Computed values

compound	space group	method	unit cell volume (Z = 1) [Å³]	volume per atom [Å³]
O5 V2	P6/mmm	HSE06	115.1	16.44